Calculated properties

monoclinic Sc2V4Zn3N3 in C2/c by DFT (r2SCAN) => electrons per atom (filled shells, Sc 3d) 1.9, band centre from the Fermi level (filled shells, Sc 3d) -2.57 eV, electrons per atom (filled shells, V 3d) 3.8, band centre from the Fermi level (filled shells, V 3d) -2.41 eV, electrons per atom (filled shells, Zn 3d) 9.9, band centre from the Fermi level (filled shells, Zn 3d) -7.30 eV
triclinic CrTi2V3(PO4)6 in P1 by r2SCAN+U => electrons per atom (filled shells, Cr 3d) 4.0, band centre from the valence band top (filled shells, Cr 3d) -3.28 eV, electrons per atom (filled shells, Ti 3d) 2.0, band centre from the valence band top (filled shells, Ti 3d) -3.24 eV, electrons per atom (filled shells, V 3d) 3.1, band centre from the valence band top (filled shells, V 3d) -2.42 eV